Calculations on ZnIn2SnSb4 in I-42m with DFT (r2SCAN) yield a mean free path above which phonons carry half of the heat at 300 K (Boltzmann transport, r²SCAN) of 211.7 nm and a fractional four-phonon contribution to the inverse lifetime of heat-carrying phonons at 300 K from Boltzmann transport theory at the r2SCAN level of 16.8 %. Calculations on orthorhombic Na2Mo2O7 (sodium dimolybdate) in Cmce with DFT (r2SCAN) yield a mean free path above which phonons carry half of the heat at 300 K (Boltzmann transport, r²SCAN) of 8.0 nm and a fractional four-phonon contribution to the inverse lifetime of heat-carrying phonons at 300 K from Boltzmann transport theory at the r2SCAN level of 14.1 %. Calculations on monoclinic Ca2Fe2N3 in C2/m with DFT (r2SCAN) yield a mean free path above which phonons carry half of the heat at 300 K (Boltzmann transport, r²SCAN) of 27.5 nm, a fractional four-phonon contribution to the inverse lifetime of heat-carrying phonons at 300 K from Boltzmann transport theory at the r2SCAN level of 6.3 % and a κ_L/κ_L,bulk for a grain size of 50 nm (r2SCAN, 300 K) of 59.8 %. Calculations on orthorhombic SbAsTe3 in Pnma with r2SCAN+rVV10 yield a mean free path above which phonons carry half of the heat at 300 K (Boltzmann transport, r²SCAN) of 16.1 nm, an isotropic average of the lattice thermal conductivity tensor at 300 K without isotopic disorder (phonon Boltzmann equation, r2SCAN meta-GGA) of 0.82 W/mK, a fractional four-phonon contribution to the inverse lifetime of heat-carrying phonons at 300 K from Boltzmann transport theory at the r2SCAN level of 10.6 % and a LTC in the direction of easiest heat flow at 300 K from the phonon Boltzmann equation at the r2SCAN level of 1.43 W/mK.